Simulation summary

According to r2SCAN+rVV10, Hf8Co4SnSb3 in Cm has a unit cell volume of 610.2 Å³ and a number of formula units Z of 2. According to MACE-MPA-0 (machine-learned potential), CoFe5 in #164 has a unit cell volume (Z = 1) of 70.86 Å³. According to optB88-vdW, ZnSrOS in #63 has a unit cell volume of 287.5 Å³ and a number of formula units Z of 4. At the optPBE-vdW level, Ta4RhGa in I422 shows a unit cell volume (12 atoms) of 207.2 Å³. According to HSE06+D3, GaSbSe4 in #112 has a unit cell volume (12 atoms) of 389.0 Å³ and a volume per atom of 32.42 Å³. At the r²SCAN level, AgCa in #63 shows a unit cell volume (Z = 4) of 214.4 Å³. At the MACE-MPA-0 (machine-learned potential) level, AlGaP2 in #8 shows a unit cell volume of 502.2 Å³ and a number of atoms in the cell of 24. According to HSE, AlCdCuTe3 in #21 has a unit cell volume (Z = 4) of 720.7 Å³. According to r2SCAN+rVV10, Ta2K3AsSe11 in #9 has a unit cell volume (Z = 4) of 1877 Å³ and a volume per atom of 27.60 Å³. According to GGA-PBEsol, NbHfPb2O6 in #107 has a unit cell volume (Z = 2) of 273.6 Å³. At the HSE level, Th2PON in Amm2 shows a unit cell volume of 200.2 Å³ and a number of formula units Z of 2. At the GGA-PBE level, NiO in #225 (remark: not the ground state; doubtful) shows a unit cell volume (Z = 4) of 75.37 Å³. At the PBE+U level, RbAg7Co2O6 in C2/m shows a unit cell volume (Z = 2) of 518.1 Å³. At the HSE06+D3 level, BaCdPo2 in Pnma shows a unit cell volume (Z = 4) of 575.5 Å³. At the HSE level, CdZnGe2P2As2 in #5 shows a unit cell volume of 361.5 Å³ and a number of formula units Z of 2. According to LDA, Ca2La4Sn2CN in I4/mmm has a unit cell volume of 498.8 Å³, a number of formula units Z of 2 and a volume per atom of 24.94 Å³.